formula  symmetry  theory  min. wavelength for anomalous dispersion (negative β$_{2}$) in a waveguide [nm]
monoclinic CuGaN$_{4}$Si$_{2}$  Pc  MPB, on r2SCAN+rVV10 with the gap of HSE06  563
ZB AsGa  -  MPB, on r2SCAN+rVV10 with the gap of HSE06  981
trigonal O$_{6}$SnTi$_{2}$  P-31m  MPB, on r2SCAN with the gap of HSE06  643